Within r2SCAN, the (112) face of Pd₄Se (space group No. 114) (slab: large) is found to have an adsorption energy of S by r2SCAN of -1.61 eV.